r2SCAN+D3(BJ) gives NbTaC₂ (P4/mmm) a cell volume V of 44.26 Å³, a number of formula units Z of 1 and a volume per atom of 11.07 Å³.